Simulation summary

1. hexagonal Laves phase LaOs2: rev-vdW-DF2 spin magnetic moment μS on the osmium atom 0.00 Bohr magnetons